DFT results

Sc4SnAsTe2 in P2/m was studied in r²SCAN, where its plasma frequency ω$_{p}$ equals 3.23 eV, its root mean square (RMS) electron velocity on the Fermi surface equals 5.39 ×10⁵ m/s, its electrical resistivity times electron MFP equals 25.8 ×10⁻¹⁶ Ω m², its ħω_p,min equals 2.94 eV, its maximum plasma frequency equals 3.43 eV and its ρ × λ (best axis) equals 23.1 ×10⁻¹⁶ Ω m². ZrMnSi2 in Immm was studied in r²SCAN, where its plasma frequency ω$_{p}$ equals 1.72 eV, its root mean square (RMS) electron velocity on the Fermi surface equals 2.12 ×10⁵ m/s, its electrical resistivity times electron MFP equals 39.0 ×10⁻¹⁶ Ω m², its ħω_p,min equals 1.58 eV, its maximum plasma frequency equals 1.96 eV and its ρ × λ (best axis) equals 34.2 ×10⁻¹⁶ Ω m². Within r²SCAN+rVV10, AlPtTe$_{4}$ in #12 is found to have a plasma frequency ω$_{p}$ of 3.10 eV, a root mean square (RMS) electron velocity on the Fermi surface of 5.06 ×10⁵ m/s, an electrical resistivity times electron MFP of 27.5 ×10⁻¹⁶ Ω m², a ħω_p,min of 2.55 eV, a maximum plasma frequency of 3.77 eV and a ρ × λ (best axis) of 20.2 ×10⁻¹⁶ Ω m². Ga$_{2}$Zn$_{3}$Ca$_{2}$ in #12 was studied in r²SCAN, where its plasma frequency ω$_{p}$ equals 5.17 eV, its root mean square (RMS) electron velocity on the Fermi surface equals 7.14 ×10⁵ m/s, its electrical resistivity times electron MFP equals 14.1 ×10⁻¹⁶ Ω m², its ħω_p,min equals 3.84 eV, its maximum plasma frequency equals 5.95 eV and its ρ × λ (best axis) equals 10.9 ×10⁻¹⁶ Ω m². Within r²SCAN, Sc2PdIn in P4/mmm is found to have a plasma frequency ω$_{p}$ of 4.42 eV, a root mean square (RMS) electron velocity on the Fermi surface of 5.09 ×10⁵ m/s, an electrical resistivity times electron MFP of 13.4 ×10⁻¹⁶ Ω m², a ħω_p,min of 4.31 eV, a maximum plasma frequency of 4.65 eV and a ρ × λ (best axis) of 12.0 ×10⁻¹⁶ Ω m². SnHf$_{2}$P in #160 was studied in r²SCAN, where its plasma frequency ω$_{p}$ equals 4.47 eV, its root mean square (RMS) electron velocity on the Fermi surface equals 6.67 ×10⁵ m/s, its electrical resistivity times electron MFP equals 17.9 ×10⁻¹⁶ Ω m², its ħω_p,min equals 3.37 eV, its maximum plasma frequency equals 4.93 eV and its ρ × λ (best axis) equals 14.8 ×10⁻¹⁶ Ω m². Mo$_{5}$Nb$_{2}$Ti$_{5}$ in #12 was studied in r²SCAN, where its plasma frequency ω$_{p}$ equals 3.78 eV, its root mean square (RMS) electron velocity on the Fermi surface equals 3.06 ×10⁵ m/s, its electrical resistivity times electron MFP equals 11.7 ×10⁻¹⁶ Ω m², its ħω_p,min equals 2.90 eV, its maximum plasma frequency equals 4.24 eV and its ρ × λ (best axis) equals 9.93 ×10⁻¹⁶ Ω m². Within r²SCAN, BiAu$_{2}$ in #139 is found to have a plasma frequency ω$_{p}$ of 6.81 eV, a root mean square (RMS) electron velocity on the Fermi surface of 10.7 ×10⁵ m/s, an electrical resistivity times electron MFP of 11.8 ×10⁻¹⁶ Ω m², a ħω_p,min of 6.67 eV, a maximum plasma frequency of 6.89 eV and a ρ × λ (best axis) of 11.5 ×10⁻¹⁶ Ω m². La2Pd3Sn5 in Ibam was studied in r²SCAN, where its plasma frequency ω$_{p}$ equals 3.01 eV, its root mean square (RMS) electron velocity on the Fermi surface equals 4.97 ×10⁵ m/s, its electrical resistivity times electron MFP equals 29.1 ×10⁻¹⁶ Ω m², its ħω_p,min equals 2.33 eV, its maximum plasma frequency equals 3.43 eV and its ρ × λ (best axis) equals 22.7 ×10⁻¹⁶ Ω m². GaBeFeV in #216 was studied in r²SCAN, where its plasma frequency ω$_{p}$ equals 1.13 eV, its root mean square (RMS) electron velocity on the Fermi surface equals 2.37 ×10⁵ m/s and its electrical resistivity times electron MFP equals 94.8 ×10⁻¹⁶ Ω m². Within r²SCAN, In$_{4}$Pt in #139 is found to have a plasma frequency ω$_{p}$ of 6.71 eV, a root mean square (RMS) electron velocity on the Fermi surface of 9.88 ×10⁵ m/s, an electrical resistivity times electron MFP of 11.2 ×10⁻¹⁶ Ω m², a ħω_p,min of 6.70 eV, a maximum plasma frequency of 6.72 eV and a ρ × λ (best axis) of 11.2 ×10⁻¹⁶ Ω m². AgPtAuO4 in Imma was studied in r²SCAN, where its plasma frequency ω$_{p}$ equals 0.51 eV, its root mean square (RMS) electron velocity on the Fermi surface equals 0.79 ×10⁵ m/s, its electrical resistivity times electron MFP equals 167 ×10⁻¹⁶ Ω m², its ħω_p,min equals 0.19 eV, its maximum plasma frequency equals 0.69 eV and its ρ × λ (best axis) equals 95.2 ×10⁻¹⁶ Ω m². Within r²SCAN+U+rVV10, K3Cr2Cl7 in I4/mmm is found to have a plasma frequency ω$_{p}$ of 1.69 eV, a root mean square (RMS) electron velocity on the Fermi surface of 4.22 ×10⁵ m/s, an electrical resistivity times electron MFP of 90.2 ×10⁻¹⁶ Ω m², a ħω_p,min of 0.15 eV, a maximum plasma frequency of 2.07 eV and a ρ × λ (best axis) of 60.4 ×10⁻¹⁶ Ω m². Within r²SCAN+rVV10, Mn$_{2}$K$_{3}$S$_{4}$ in #15 is found to have a plasma frequency ω$_{p}$ of 0.78 eV, a root mean square (RMS) electron velocity on the Fermi surface of 2.03 ×10⁵ m/s, an electrical resistivity times electron MFP of 184 ×10⁻¹⁶ Ω m², a ħω_p,min of 0.21 eV, a maximum plasma frequency of 1.31 eV and a ρ × λ (best axis) of 67.8 ×10⁻¹⁶ Ω m². Within r²SCAN+U, Zn2NiPaO6 in C2/c is found to have a plasma frequency ω$_{p}$ of 0.35 eV, a root mean square (RMS) electron velocity on the Fermi surface of 1.08 ×10⁵ m/s, an electrical resistivity times electron MFP of 510 ×10⁻¹⁶ Ω m², a ħω_p,min of 0.26 eV, a maximum plasma frequency of 0.41 eV and a ρ × λ (best axis) of 421 ×10⁻¹⁶ Ω m². Within r²SCAN, YbNi2Si2 in I4/mmm is found to have a plasma frequency ω$_{p}$ of 3.93 eV, a root mean square (RMS) electron velocity on the Fermi surface of 2.75 ×10⁵ m/s, an electrical resistivity times electron MFP of 10.7 ×10⁻¹⁶ Ω m², a ħω_p,min of 3.62 eV, a maximum plasma frequency of 4.08 eV and a ρ × λ (best axis) of 9.36 ×10⁻¹⁶ Ω m². Within r²SCAN+rVV10, Bi$_{4}$La$_{4}$O$_{3}$S$_{8}$F in #121 is found to have a plasma frequency ω$_{p}$ of 2.87 eV, a root mean square (RMS) electron velocity on the Fermi surface of 6.21 ×10⁵ m/s, an electrical resistivity times electron MFP of 42.2 ×10⁻¹⁶ Ω m², a ħω_p,min of 0.15 eV, a maximum plasma frequency of 3.52 eV and a ρ × λ (best axis) of 28.2 ×10⁻¹⁶ Ω m². Within r²SCAN, ZnAuSc$_{2}$ in #123 is found to have a plasma frequency ω$_{p}$ of 4.14 eV, a root mean square (RMS) electron velocity on the Fermi surface of 4.84 ×10⁵ m/s, an electrical resistivity times electron MFP of 14.4 ×10⁻¹⁶ Ω m², a ħω_p,min of 2.96 eV, a maximum plasma frequency of 4.62 eV and a ρ × λ (best axis) of 11.6 ×10⁻¹⁶ Ω m². GaRuLa in #129 was studied in r²SCAN, where its plasma frequency ω$_{p}$ equals 2.12 eV, its root mean square (RMS) electron velocity on the Fermi surface equals 3.21 ×10⁵ m/s, its electrical resistivity times electron MFP equals 38.5 ×10⁻¹⁶ Ω m², its ħω_p,min equals 1.97 eV, its maximum plasma frequency equals 2.18 eV and its ρ × λ (best axis) equals 37.8 ×10⁻¹⁶ Ω m². Sc2HfCo9 in R-3m was studied in r²SCAN, where its plasma frequency ω$_{p}$ equals 3.15 eV, its root mean square (RMS) electron velocity on the Fermi surface equals 2.11 ×10⁵ m/s, its electrical resistivity times electron MFP equals 14.3 ×10⁻¹⁶ Ω m², its ħω_p,min equals 2.94 eV, its maximum plasma frequency equals 3.52 eV and its ρ × λ (best axis) equals 13.5 ×10⁻¹⁶ Ω m². Within r²SCAN, Sc$_{8}$C$_{3}$OS$_{3}$ in #166 is found to have a plasma frequency ω$_{p}$ of 2.71 eV, a root mean square (RMS) electron velocity on the Fermi surface of 3.48 ×10⁵ m/s, an electrical resistivity times electron MFP of 26.1 ×10⁻¹⁶ Ω m², a ħω_p,min of 2.31 eV, a maximum plasma frequency of 2.89 eV and a ρ × λ (best axis) of 23.1 ×10⁻¹⁶ Ω m². Sr2GeSi2 in C2/m was studied in r²SCAN, where its plasma frequency ω$_{p}$ equals 3.01 eV, its root mean square (RMS) electron velocity on the Fermi surface equals 4.79 ×10⁵ m/s, its electrical resistivity times electron MFP equals 29.6 ×10⁻¹⁶ Ω m², its ħω_p,min equals 1.62 eV, its maximum plasma frequency equals 4.34 eV and its ρ × λ (best axis) equals 16.4 ×10⁻¹⁶ Ω m². Within r²SCAN, GaCrTa in #74 is found to have a plasma frequency ω$_{p}$ of 2.26 eV, a root mean square (RMS) electron velocity on the Fermi surface of 2.25 ×10⁵ m/s, an electrical resistivity times electron MFP of 22.6 ×10⁻¹⁶ Ω m², a ħω_p,min of 1.56 eV, a maximum plasma frequency of 3.01 eV and a ρ × λ (best axis) of 13.3 ×10⁻¹⁶ Ω m². Within r²SCAN+rVV10, MoTe$_{2}$ (molybdenum ditelluride) in #12 is found to have a plasma frequency ω$_{p}$ of 1.11 eV, a root mean square (RMS) electron velocity on the Fermi surface of 2.31 ×10⁵ m/s, an electrical resistivity times electron MFP of 103 ×10⁻¹⁶ Ω m², a ħω_p,min of 0.62 eV, a maximum plasma frequency of 1.33 eV and a ρ × λ (best axis) of 69.1 ×10⁻¹⁶ Ω m².